We ran r²SCAN+rVV10 on 2H-niobium disulfide (NbS2) and found that its vibrational entropy (50 K) is 4.8 J/(mol K), its vibrational entropy (100 K) is 18.0 J/(mol K), its vibrational entropy (200 K) is 48.3 J/(mol K), its vibrational entropy (298 K) is 72.9 J/(mol K), its vibrational entropy (600 K) is 121.5 J/(mol K) and its vibrational entropy (1000 K) is 159.0 J/(mol K). Experiment gives NbS2 (phase not stated) a standard entropy of 71 J/(mol K) (298.15 K).

We ran DFT (r2SCAN) on wülfingite (zinc hydroxide) (Zn(OH)2) and found that its vibrational entropy (50 K) is 7.0 J/(mol K), its vibrational entropy (100 K) is 22.0 J/(mol K), its vibrational entropy (200 K) is 50.5 J/(mol K), its vibrational entropy (298 K) is 74.5 J/(mol K), its vibrational entropy (600 K) is 131.5 J/(mol K) and its vibrational entropy (1000 K) is 182.0 J/(mol K). Experiment gives it a standard entropy of 81.2 J/(mol K) (single crystal, 298 K).

We ran DFT (r2SCAN) on CdCN2 [R-3m] and found that its vibrational entropy (50 K) is 8.0 J/(mol K), its vibrational entropy (100 K) is 25.6 J/(mol K), its vibrational entropy (200 K) is 58.8 J/(mol K), its vibrational entropy (298 K) is 84.4 J/(mol K), its vibrational entropy (600 K) is 138.0 J/(mol K) and its vibrational entropy (1000 K) is 183.2 J/(mol K).

When B<sub>6</sub>Ba<sub>7</sub>O<sub>18</sub>Pd [#148] is calculated with DFT (r2SCAN), the vibrational entropy (50 K) is 77 J/(mol K), the vibrational entropy (100 K) is 224 J/(mol K), the vibrational entropy (200 K) is 483 J/(mol K), the vibrational entropy (298 K) is 688 J/(mol K), the vibrational entropy (600 K) is 1126 J/(mol K) and the vibrational entropy (1000 K) is 1501 J/(mol K).

When BaPdPtO6 [P312] is calculated with DFT (r2SCAN), the vibrational entropy (50 K) is 22.5 J/(mol K), the vibrational entropy (100 K) is 61.2 J/(mol K), the vibrational entropy (200 K) is 133.2 J/(mol K), the vibrational entropy (298 K) is 194.4 J/(mol K), the vibrational entropy (600 K) is 329.4 J/(mol K) and the vibrational entropy (1000 K) is 439.2 J/(mol K).

We ran DFT (r2SCAN) on GdPS<sub>4</sub> (gadolinium thiophosphate) [#142] and found that its vibrational entropy (50 K) is 19.2 J/(mol K), its vibrational entropy (100 K) is 57.6 J/(mol K), its vibrational entropy (200 K) is 123.0 J/(mol K), its vibrational entropy (298 K) is 171.6 J/(mol K), its vibrational entropy (600 K) is 267.6 J/(mol K) and its vibrational entropy (1000 K) is 342.0 J/(mol K).

We ran r²SCAN+U on Co2Pt2O7 [Fd-3m] and found that its vibrational entropy (50 K) is 11 J/(mol K), its vibrational entropy (100 K) is 48 J/(mol K), its vibrational entropy (200 K) is 134 J/(mol K), its vibrational entropy (298 K) is 208 J/(mol K), its vibrational entropy (600 K) is 371 J/(mol K) and its vibrational entropy (1000 K) is 504 J/(mol K).

When AgO<sub>8</sub>S<sub>2</sub>V [#12] is calculated with r²SCAN+U, the vibrational entropy (50 K) is 31 J/(mol K), the vibrational entropy (100 K) is 79 J/(mol K), the vibrational entropy (200 K) is 164 J/(mol K), the vibrational entropy (298 K) is 235 J/(mol K), the vibrational entropy (600 K) is 396 J/(mol K) and the vibrational entropy (1000 K) is 534 J/(mol K).

When BiF<sub>3</sub> (bismuth trifluoride) [#62] is calculated with DFT (r2SCAN), the vibrational entropy (50 K) is 12.8 J/(mol K), the vibrational entropy (100 K) is 39.6 J/(mol K), the vibrational entropy (200 K) is 87.6 J/(mol K), the vibrational entropy (298 K) is 122.0 J/(mol K), the vibrational entropy (600 K) is 188.0 J/(mol K) and the vibrational entropy (1000 K) is 238.4 J/(mol K). Experiment gives BiF3 (phase not stated) a standard entropy of 123 J/(mol K) (298 K).

When AgCrP2Se6 [C2] is calculated with r²SCAN+rVV10, the vibrational entropy (50 K) is 54 J/(mol K), the vibrational entropy (100 K) is 138 J/(mol K), the vibrational entropy (200 K) is 265 J/(mol K), the vibrational entropy (298 K) is 352 J/(mol K), the vibrational entropy (600 K) is 518 J/(mol K) and the vibrational entropy (1000 K) is 643 J/(mol K).

When LaNi4Si [Cmmm] is calculated with DFT (r2SCAN), the vibrational entropy (50 K) is 15.0 J/(mol K), the vibrational entropy (100 K) is 57.6 J/(mol K), the vibrational entropy (200 K) is 134.4 J/(mol K), the vibrational entropy (298 K) is 187.8 J/(mol K), the vibrational entropy (600 K) is 288.0 J/(mol K) and the vibrational entropy (1000 K) is 363.6 J/(mol K).

We ran DFT (r2SCAN) on Ba2SeO5 [I4mm] and found that its vibrational entropy (50 K) is 25.6 J/(mol K), its vibrational entropy (100 K) is 72.8 J/(mol K), its vibrational entropy (200 K) is 148.0 J/(mol K), its vibrational entropy (298 K) is 205.6 J/(mol K), its vibrational entropy (600 K) is 327.2 J/(mol K) and its vibrational entropy (1000 K) is 424.8 J/(mol K).

We ran DFT (r2SCAN) on CaCrMg<sub>2</sub>N<sub>4</sub> [#31] and found that its vibrational entropy (50 K) is 5.6 J/(mol K), its vibrational entropy (100 K) is 25.6 J/(mol K), its vibrational entropy (200 K) is 78.4 J/(mol K), its vibrational entropy (298 K) is 128.8 J/(mol K), its vibrational entropy (600 K) is 243.2 J/(mol K) and its vibrational entropy (1000 K) is 338.4 J/(mol K).

We ran DFT (r2SCAN) on Ba3Pt2ZrO9 [P63/mmc] and found that its vibrational entropy (50 K) is 38 J/(mol K), its vibrational entropy (100 K) is 114 J/(mol K), its vibrational entropy (200 K) is 255 J/(mol K), its vibrational entropy (298 K) is 366 J/(mol K), its vibrational entropy (600 K) is 597 J/(mol K) and its vibrational entropy (1000 K) is 782 J/(mol K).

When HgO<sub>6</sub>Rb<sub>2</sub>Se<sub>2</sub> [#166] is calculated with DFT (r2SCAN), the vibrational entropy (50 K) is 55 J/(mol K), the vibrational entropy (100 K) is 139 J/(mol K), the vibrational entropy (200 K) is 260 J/(mol K), the vibrational entropy (298 K) is 344 J/(mol K), the vibrational entropy (600 K) is 516 J/(mol K) and the vibrational entropy (1000 K) is 650 J/(mol K).

We ran DFT (r2SCAN) on Cd<sub>2</sub>O<sub>3</sub>Zn [#44] and found that its vibrational entropy (50 K) is 23.4 J/(mol K), its vibrational entropy (100 K) is 58.2 J/(mol K), its vibrational entropy (200 K) is 117.0 J/(mol K), its vibrational entropy (298 K) is 163.2 J/(mol K), its vibrational entropy (600 K) is 258.0 J/(mol K) and its vibrational entropy (1000 K) is 332.4 J/(mol K).

We ran DFT (r2SCAN) on Cu<sub>3</sub>RbS<sub>2</sub> [#12] and found that its vibrational entropy (50 K) is 38.4 J/(mol K), its vibrational entropy (100 K) is 96.6 J/(mol K), its vibrational entropy (200 K) is 180.0 J/(mol K), its vibrational entropy (298 K) is 234.6 J/(mol K), its vibrational entropy (600 K) is 336.6 J/(mol K) and its vibrational entropy (1000 K) is 412.2 J/(mol K).

When AsCdPSn [#160] is calculated with r²SCAN+rVV10, the vibrational entropy (50 K) is 26.4 J/(mol K), the vibrational entropy (100 K) is 60.8 J/(mol K), the vibrational entropy (200 K) is 113.2 J/(mol K), the vibrational entropy (298 K) is 149.2 J/(mol K), the vibrational entropy (600 K) is 216.4 J/(mol K) and the vibrational entropy (1000 K) is 266.8 J/(mol K).

When C20H20MnN2O8 [P-1] is calculated with r²SCAN+rVV10, the vibrational entropy (50 K) is 56 J/(mol K), the vibrational entropy (100 K) is 163 J/(mol K), the vibrational entropy (200 K) is 347 J/(mol K), the vibrational entropy (298 K) is 510 J/(mol K), the vibrational entropy (600 K) is 959 J/(mol K) and the vibrational entropy (1000 K) is 1423 J/(mol K).

We ran DFT (r2SCAN) on Al<sub>18</sub>Mg<sub>3</sub>Ti<sub>2</sub> [#227] and found that its vibrational entropy (50 K) is 23 J/(mol K), its vibrational entropy (100 K) is 133 J/(mol K), its vibrational entropy (200 K) is 386 J/(mol K), its vibrational entropy (298 K) is 580 J/(mol K), its vibrational entropy (600 K) is 957 J/(mol K) and its vibrational entropy (1000 K) is 1244 J/(mol K).

We ran r²SCAN+rVV10 on C<sub>10</sub>H<sub>14</sub>CdN<sub>4</sub>O<sub>4</sub> [#2] and found that its vibrational entropy (50 K) is 50 J/(mol K), its vibrational entropy (100 K) is 139 J/(mol K), its vibrational entropy (200 K) is 280 J/(mol K), its vibrational entropy (298 K) is 396 J/(mol K), its vibrational entropy (600 K) is 686 J/(mol K) and its vibrational entropy (1000 K) is 983 J/(mol K).

When BaCr<sub>2</sub>K<sub>2</sub>O<sub>8</sub> [#166] is calculated with DFT (r2SCAN), the vibrational entropy (50 K) is 47 J/(mol K), the vibrational entropy (100 K) is 124 J/(mol K), the vibrational entropy (200 K) is 247 J/(mol K), the vibrational entropy (298 K) is 339 J/(mol K), the vibrational entropy (600 K) is 530 J/(mol K) and the vibrational entropy (1000 K) is 686 J/(mol K).

When ilmenite-type ZnSiO3 [R-3] is calculated with DFT (r2SCAN), the vibrational entropy (50 K) is 2.5 J/(mol K), the vibrational entropy (100 K) is 13.5 J/(mol K), the vibrational entropy (200 K) is 41.5 J/(mol K), the vibrational entropy (298 K) is 70.0 J/(mol K), the vibrational entropy (600 K) is 138.5 J/(mol K) and the vibrational entropy (1000 K) is 197.5 J/(mol K). As measured, ZnSiO3 (phase not stated) has a standard entropy of 21.4 cal/(mol K) (298 K).

When GaO<sub>5</sub>SrTa [#15] is calculated with DFT (r2SCAN), the vibrational entropy (50 K) is 14.4 J/(mol K), the vibrational entropy (100 K) is 46.4 J/(mol K), the vibrational entropy (200 K) is 113.6 J/(mol K), the vibrational entropy (298 K) is 168.8 J/(mol K), the vibrational entropy (600 K) is 288.8 J/(mol K) and the vibrational entropy (1000 K) is 385.6 J/(mol K).